With LDA, we obtain for monoclinic InGa3N3As (space group Cm, No. 8) an average volume per atom of 14 A^3/atom.